r2SCAN gives BiInTe<sub>2</sub> (bismuth indium telluride) in #166 a net moment per formula unit of 0.00 μB.
r2SCAN predicts that GeRuO3 in Cm has a net magnetic moment of 0.04 μB/formula unit.